Computed values

compound & space group & functional & superconducting Tc (mu* = 0.10) [K] & superconducting Tc (mu* = 0.16) [K] \\
\hline
Pt2Te & P6_3/mmc, no. 194 & PBEsol with spin–orbit coupling & 0.83 & 0.17 \\
BiPtTe & P2_13, no. 198 & r²SCAN & 0.68 & 0.14 \\